compound & space group & case & theory & remark & result & experiment \\
\hline
trigonal Re$_3$S$_6$Te$_2$W & P3m1, trigonal & - & rVV10 & - & lowest Γ-point phonon frequency excluding acoustic modes (imaginary reported as negative) 12.90 cm-1 & - \\
CmIr2 & Fd-3m & - & r2SCAN & - & real relative permittivity (n² − k²) at 633 nm -10; ε″(633 nm) 39 & - \\
RbLuBeF6 & P21/m & - & r2SCAN & - & rubidium 4p occupation number per atom 5.9; rubidium 4p band centre (filled states only, valence band top at zero) -6.85 eV; lutetium 5d occupation number per atom 1.0; lutetium 5d band centre (filled states only, valence band top at zero) -2.74 eV; lutetium 4f occupation number per atom 14; lutetium 4f band centre (filled states only, valence band top at zero) -0.26 eV & - \\
chalcopyrite copper aluminum selenide & - & - & HSE06 & - & lowest Γ-point phonon frequency excluding acoustic modes (imaginary reported as negative) 63.07 cm-1 & - \\
tetragonal Pb$_3$SnTe$_4$ (lead tin telluride) & P4/mmm, tetragonal & Sn 3d5/2 & HSE06 & - & binding energy with respect to the top of the valence band 483.07 eV & - \\
monoclinic MgSb$_4$Se$_7$ & C2/m, monoclinic & - & HSE06 + SOC & - & Seebeck coeff. (intrinsic, 3rd most conductive direction, 900 K) 22 μV K⁻¹ & - \\
rhombohedral Tl$_2$BaS$_2$ (thallium barium sulfide) & R$\bar{3}$m, rhombohedral & - & HSE06 & - & computed band gap 2.27 eV & - \\
AuPb$_3$ contact on CdZnTe$_2$(110) & - & - & r²SCAN with HSE06 band edges & this method failed its lab check & n-type barrier height 0.72 eV; p-type barrier height 0.76 eV & - \\
Pd2Pt9Sb & P4/mmm & 121Sb Mössbauer spectrum & r2SCAN & - & Sb isomer shift δ (vs. InSb) 1.24 mm/s; Sb quadrupole coupling constant 0.98 mm/s; principal EFG component V$_{zz}$ at the Sb site -2.23 ×10²¹ V/m²; EFG asymmetry (Sb) 0.00 & - \\
tetragonal intermetallic RhIrGa$_2$ & P4/mmm, tetragonal & - & r2SCAN & - & average volume per atom 13.7 Å^3/atom & - \\
rhombohedral Zn$_2$HfSnO$_6$ (zinc hafnium tin oxide) & R3, rhombohedral & - & DD-r²SCANH+SOC & - & computed band gap 5.27 eV & - \\
PdAg4Zn15 & P4/mmm & - & r2SCAN & - & Pd 4d contribution to N(E$_F$) in states per eV per Pd atom 0.12; Ag 4d contribution to N(E$_F$) in states per eV per Ag atom 0.029; Zn 3d contribution to N(E$_F$) in states per eV per Zn atom 0.004 & - \\
a-(SnO$_2$)$_{0.591}$(Ga$_2$O$_3$)$_{0.136}$(ZnO)$_{0.273}$ & - & - & r²SCAN with HSE06's shift & a learned potential made the glass & n at 633 nm 2.031 & - \\
hexagonal La$_3$BiN (lanthanum bismuth nitride) & P6$_3$/mmc, hexagonal & - & r²SCAN+rVV10 & - & net spin moment 0.11 Bohr magnetons per atom & - \\
Y2Ru3Ga4 & Fmmm & 99Ru Mössbauer spectrum & r2SCAN & - & site-averaged isomer shift δ$_{IS}$ (rel. to Ru metal) -0.19 mm/s & - \\
monoclinic CCr$_2$Si$_2$Y$_2$ & C2/m, monoclinic & - & r2SCAN & - & nearest-neighbour Cr–C distance 1.90 Å; nearest-neighbour Cr–Si distance 2.47 Å; nearest-neighbour Y–C distance 2.60 Å & - \\
SbTe2 & P-3m1 & 121Sb Mössbauer spectrum & r²SCAN+rVV10 & - & Sb isomer shift δ (vs. InSb) -3.84 mm/s; Sb quadrupole coupling constant -2.10 mm/s; principal EFG component V$_{zz}$ at the Sb site 4.79 ×10²¹ V/m²; EFG asymmetry (Sb) 0.00 & - \\
IrNi3Ti6Al2 & P3m1 & - & r2SCAN & - & net spin moment 0.10 Bohr magnetons per atom & - \\
monoclinic ZnInF$_5$ (zinc indium fluoride) & C2/c, monoclinic & - & r2SCAN & - & fluorine 2p occupation number per atom 5.7; fluorine 2p band centre (filled states only, valence band top at zero) -2.23 eV & - \\
rhombohedral AsSY$_2$ & R$\bar{3}$m, rhombohedral & - & r2SCAN & metallic, and in good metals electrons carry most of the heat & carrier thermal conductivity at 300 K according to the Wiedemann–Franz law 42 W/mK; bulk modulus divided by modulus of rigidity 1.50; v$_l$ 5.68 km/s; v$_t$ 3.37 km/s; Debye velocity 3.74 km/s; θ$_D$ 391 K; κ$_{min}$ 0.86 W/mK & - \\
Cs6Cl5F & C2/m & - & r²SCAN+rVV10 & - & enthalpy of formation -2.38 eV/atom & - \\
alpha-MnS & Fm-3m & - & r2SCAN & - & spin moment at the Mn site 4.31 μ_B & ordered moment 5 μB (α, for Mn, low temperature, neutron diffraction) \\
tetragonal intermetallic LaHfSn & P4/nmm, tetragonal & - & r2SCAN & - & average atomic basin volume of lanthanum from Bader analysis 27.0 Å^3; average atomic basin volume of hafnium from Bader analysis 21.8 Å^3; average atomic basin volume of tin from Bader analysis 37.6 Å^3 & - \\
Fe13Ge3 & Pm-3m & - & phonons alone in PBEsol, with the spins held in order, at 300 K & - & electronic mean free path ℓ (300 K, phonon scattering only) 6.7 nm; electron-phonon resistivity ρ$_e$-ph at T = 300 K 31.24 uOhm cm & - \\